Compound & Space group & Method & Remark & Result \\
\hline
Nb3Se2Te4 & P3m1 & BEEF-vdW & - & volume of the unit cell (9 atoms) 246.2 Å³ \\
Au$_2$BaInZn & I$\bar{4}$m2, tetragonal & r²SCAN & - & unit cell volume (10 atoms) 246.8 Å³ \\
AuInSe$_2$ & R$\bar{3}$m, rhombohedral & HSE06 & - & unit cell volume (hexagonal axes, Z = 3) 332.9 Å³ \\
RhV & Cmmm, orthorhombic & PBEsol & - & unit cell volume 105.2 Å³; number of atoms in the cell 8 \\
MoNbReS$_8$W & Pmm2, orthorhombic & PBE+D3(BJ) & - & cell volume V 206.4 Å³; number of formula units Z 1 \\
CsCl-type MgO & - & r2SCAN+rVV10 & - & unit cell volume 17.94 Å³; number of atoms in the cell 2 \\
SbTeBr & P21/m & rVV10 & - & unit cell volume (Z = 2) 209.1 Å³; volume per atom 34.85 Å³ \\
chalcopyrite ZnGeP2 & I-42d & r2SCANh & - & unit cell volume (Z = 4) 317.6 Å³ \\
BaLi$_2$O$_2$ & P$\bar{3}$m1, trigonal & r2SCAN+rVV10 & - & unit cell volume 68.05 Å³; number of formula units Z 1; volume per atom 13.61 Å³ \\
cubic antiperovskite INa$_3$O & - & PBE & - & cell volume (5 atoms) 106.3 Å³; volume per atom 21.27 Å³ \\
B$_2$InP$_3$ & Cmcm, orthorhombic & PET-OMat-S (machine-learned potential) & doubtful: it relaxed to a cell whose proportions differ from the given one's by over 8% & volume of the unit cell (Z = 4) 472.0 Å³; volume per atom 19.67 Å³ \\
Co$_3$Ga$_2$Sr & P6/mmm, hexagonal & r²SCAN & doubtful & unit cell volume (Z = 1) 97.14 Å³ \\
Cu$_2$Ni & P$\bar{3}$m1, trigonal & SevenNet-l3i5 (machine-learned potential) & - & unit cell volume 34.04 Å³; number of formula units Z 1 \\
Ga$_{16}$Ir$_3$La$_4$ & P4/mmm, tetragonal & r²SCAN & - & unit-cell volume 448.0 Å³; number of formula units Z 1 \\
fcc FeH & - & r²SCAN & - & unit cell volume 54.56 Å³; number of atoms in the cell 8 \\
BaGeO$_5$Zr & C2/c, monoclinic & r²SCAN & - & volume of the unit cell 481.8 Å³; number of atoms in the cell 32 \\